Computed values

We ran DFT (r2SCAN) on rhombohedral AsHfMg2O6 (No. 146) and found that its density is 6.098 g/cm³, its average nearest-neighbor distance is 1.972 Å, its a is 5.171 Å, its c lattice constant is 14.04 Å and its average distance from the As site to its 6 nearest neighbors is 2.018 Å. We ran r2SCAN with HSE06 band edges on interstitial Ca in Ca6SnO8 (Fm-3m) (in the growth that favours it most) (remark: further charges may be stable) and found that its defect formation energy of the +2 charge state for E_F at the valence band edge is -5.85 eV and its defect formation energy of the 0 charge state for E_F at the valence band edge is 2.66 eV. We ran DFT (r2SCAN) on a (01-15)-oriented surface of rhombohedral AgGeScSe3 (No. 160) and found that its surface energy σ is 0.36 J/m2. We ran DFT (r2SCAN) on hexagonal intermetallic BaSr2Zn6 (No. 191) and found that its unscreened Drude plasma energy is 4.96 eV, its lowest of the three principal unscreened plasma energies is 4.78 eV, its lowest plasmon energy is 10.11 eV, its plasmonic figure of merit −ε′/ε″ at 633 nm is 1.4, its fraction of incident sunlight absorbed by an opaque specimen is 28 % and its T_vis of a 10 nm film is 50 %. When YCu2Sb2 (Cmcm) is calculated with DFT (r2SCAN), the calculated band gap with SOC is 0.00 eV. When SrZrTi2O7 (C2) (on the lattice of CaZrTi2O7) is calculated with HSE06+BSE, the binding energy E_bind of the lowest momentum-direct exciton is 0.979 eV, the energy of the lowest optically active exciton is 4.567 eV and the index of refraction at 589 nm (excitons included) is 2.146. We ran DFT (r2SCAN) on tetragonal As2CaF12 (No. 122) and found that its 4s orbital population per As atom (occupied states) is 0.6, its As 4s-band center vs. VBM (occupied states) is -8.29 eV, its 4p orbital population per As atom (occupied states) is 0.9, its As 4p-band center vs. VBM (occupied states) is -4.51 eV, its 2p orbital population per F atom (occupied states) is 5.6 and its F 2p-band center vs. VBM (occupied states) is -1.68 eV. When triclinic mercury titanium oxide HgTi15O32 (No. 2) is calculated with r2SCANh, the average volume per atom is 10.6 A^3/atom. When a film of tetragonal NbPd3(001) on tetragonal Cu2ZnSnS4(100) is calculated with r2SCAN+rVV10 with HSE06 band edges (remark: this method failed a lab check: a barrier's change between two metals on one substrate), the φ_Bn is 0.639 eV and the φ_Bp is 0.690 eV. We ran DFT (PBEsol) on cubic zinc lead selenide ZnPb3Se4 (No. 221) and found that its isotropic shear modulus μ (Hill approximation) is 27.58 GPa, its Hill Young's modulus E_H is 71.06 GPa, its highest phonon frequency at q = 0 for the cell used in the calculation is 118.3 cm⁻¹, its Voigt-Reuss-Hill Poisson ratio ν_VRH is 0.288, its v_L (polycrystal) is 3.420 km/s and its transverse sound velocity v_t of the polycrystalline aggregate is 1.865 km/s. When tetragonal intermetallic ScW2Al4 (No. 139) is calculated with DFT (r2SCAN), the modulus of elasticity in shear is 101 GPa and the Young's modulus is 249 GPa. We ran DFT (r2SCAN) on orthorhombic AgAuLu2S6Sr2 (No. 38) and found that its ΔE_f is -1.79 eV atom⁻¹.